Computed values

HSE06 predicts that HoSbBr6 [C2, monoclinic] (remark: 4f levels left out) has a theoretical smallest direct gap of 3.85 eV, a theoretical band gap in the presence of spin-orbit coupling of 3.53 eV and a theoretical smallest direct gap including spin–orbit coupling (SOC) of 3.59 eV.